NaHSe₂ [P1] / HSE06 hybrid DFT / computed least direct gap 2.12 eV / computed band gap with spin-orbit coupling 2.11 eV